Task: estimate the DFT (r2SCAN) result for Ag2TcF6 (space group P-3m1).
Answer: unit-cell volume (Z = 1) 115.1 Å³

Q: What does DFT-PBEsol give for chalcopyrite ZnGeP2 (space group I-42d)?
A: The unit-cell volume (16 atoms) is 314.4 Å³.

Task: estimate the DFT (r2SCAN) result for FeCo4 (space group #12).
Answer: unit-cell volume (Z = 2) 111.3 Å³

Task: estimate the DFT-PBEsol result for HgZn3O4 (space group #115).
Answer: unit-cell volume 104.5 Å³, number of formula units Z 1 and volume per atom 13.07 Å³

Q: What does DFT (r2SCAN) give for Ba3AgCdS3F3 (space group P-4m2)?
A: The unit-cell volume (Z = 2) is 495.7 Å³.

Task: estimate the CAM-B3LYP result for MgCd3SeTe3 (space group #160).
Answer: unit-cell volume (hexagonal axes, 24 atoms) 795.8 Å³ and volume per atom 33.16 Å³

Q: What does DFT (r2SCAN) give for La3Pd20Ge6 (space group Fm-3m)?
A: The unit-cell volume (Z = 4) is 1972 Å³.

Q: What does DFT (r2SCAN) give for Ti3TaAl2C2 (space group #164)?
A: The unit-cell volume (Z = 2) is 223.7 Å³ and the volume per atom is 13.98 Å³.

Q: What does SOGGA11 give for In3Al4As7 (space group #160)?
A: The unit-cell volume (hexagonal axes, 42 atoms) is 1060 Å³ and the volume per atom is 25.23 Å³.

Task: estimate the r2SCAN+U result for Li2Ni3RuO8 (space group #1).
Answer: unit-cell volume 136.6 Å³, number of formula units Z 1 and volume per atom 9.760 Å³

Task: estimate the DFT (LDA) result for Si3Sb4 (space group #176).
Answer: unit-cell volume 434.4 Å³ and number of atoms in the cell 14

Task: estimate the DFT (r2SCAN) result for ZrSiO4 (space group P4/mmm).
Answer: unit-cell volume 56.97 Å³ and number of atoms in the cell 6

Q: What does DFT-PBEsol give for Ti6Zn2AlIn3 (space group #107)?
A: The unit-cell volume is 402.9 Å³ and the number of atoms in the cell is 24.

Q: What does DFT (r2SCAN) give for KMgBO3 (space group #198)?
A: The unit-cell volume (24 atoms) is 316.3 Å³.

Q: What does DFT (r2SCAN) give for LiMg2Al2PTe4 (space group #4)?
A: The unit-cell volume (20 atoms) is 581.0 Å³.

Q: What does DFT (r2SCAN) give for Zn2Hg2SSe2Te (space group #25)?
A: The unit-cell volume (8 atoms) is 211.2 Å³ and the volume per atom is 26.39 Å³.

Task: estimate the hybrid DFT (HSE06) result for Ti4N2O5 (space group I4cm).
Answer: unit-cell volume (88 atoms) 846.9 Å³

Q: What does DFT (r2SCAN) give for ErCu(TeO3)2Br (space group #14)?
A: The unit-cell volume is 736.1 Å³, the number of atoms in the cell is 44 and the volume per atom is 16.73 Å³.

Task: estimate the r2SCAN+D3(BJ) result for BNH5I (space group #36).
Answer: unit-cell volume (Z = 4) 392.4 Å³ and volume per atom 12.26 Å³

Q: What does DFT-PBEsol give for TiMoSi2 (space group #11)?
A: The unit-cell volume is 113.5 Å³ and the number of atoms in the cell is 8.

Q: What does DFT-PBE give for Ba2Ir (space group P42/mnm)?
A: The unit-cell volume (Z = 2) is 246.5 Å³.

Task: estimate the DFT (r2SCAN) result for ScV5Ge5 (space group #12).
Answer: unit-cell volume 654.3 Å³ and number of atoms in the cell 44

Task: estimate the EAM (force field) result for Pt2NiCu (space group #187).
Answer: unit-cell volume (Z = 1) 50.48 Å³ and volume per atom 12.62 Å³

Q: What does r2SCAN+U give for Ba4Co2O3(PO4)2 (space group #166)?
A: The unit-cell volume (hexagonal axes, 57 atoms) is 825.4 Å³.

Task: estimate the PET-OMat-S (machine-learned potential) result for TiMo2Si6 (space group #21).
Answer: unit-cell volume (18 atoms) 246.2 Å³

Q: What does DFT (r2SCAN) give for ZrNb5C4 (space group #12)?
A: The unit-cell volume is 270.0 Å³ and the number of atoms in the cell is 20.

Task: estimate the PET-OMat-S (machine-learned potential) result for Zr3Au2Cd (space group #123).
Answer: unit-cell volume 123.0 Å³ and number of formula units Z 1

Q: What does PET-MAD-S 1.6 (machine-learned potential) give for K2TeAt6 (space group #87)?
A: The unit-cell volume is 863.0 Å³ and the number of formula units Z is 2.

Q: What does DFT (r2SCAN) give for ScHf3C4 (space group #221)?
A: The unit-cell volume is 99.92 Å³, the number of formula units Z is 1 and the volume per atom is 12.49 Å³.

Q: What does DFT (r2SCAN) give for AgSe3 (space group Im-3m)?
A: The unit-cell volume is 169.4 Å³ and the number of formula units Z is 2.

Task: estimate the DFT (r2SCAN) result for KCuP2S5 (space group #14).
Answer: unit-cell volume (Z = 4) 837.7 Å³ and volume per atom 23.27 Å³

Task: estimate the DFT-PBEsol result for L12 ZrRh3.
Answer: unit-cell volume 59.56 Å³, number of formula units Z 1 and volume per atom 14.89 Å³